## YAlCO (11-20) surface (R-3m), 8.6 Å film
N12 results
surface ionization potential: 2.94 eV

## BaAu2GeSe4 (010) surface (I222), outermost layer 2 Se, subsurface BaAu2Ge, from the bulk band edges
r²SCAN+rVV10 results
surface ionization potential: 5.13 eV

## Dion–Jacobson RbNdTa2O7 (100) surface (P4/mmm), outermost layer Ta2O5, subsurface RbNdO2, from the bulk band edges
HSE results
remark: 4f levels left out
surface ionization potential: 6.76 eV

## NaTbS2 (R-3m), (11-20) surface, 7.9 Å film
GGA-PBEsol results
surface ionization potential: 3.91 eV

## K2SbBr5 (100) surface (C2), 11.8 Å film
HSE results
surface ionization potential: 6.63 eV

## BaHAt (P4/nmm), (100) surface, 14.2 Å film
HSE results
surface ionization potential: 5.01 eV

## parawollastonite (CaSiO3) (P2_1/c), (10-2) face, outermost layer O (out of Ca2O), subsurface 2 Ca (out of Ca2O) and O, from the bulk band edges
r²SCAN results
surface ionization potential: 6.06 eV

## Ag3(NO3)2(N3) (Cmc21), (100) surface, ending in O over NO, from the bulk band edges
HSE results
surface ionization potential: 8.10 eV